BaCdO2 (space group Pnma, orthorhombic) by SCAN+rVV10 -> unit cell volume (16 atoms) 267.9 Å³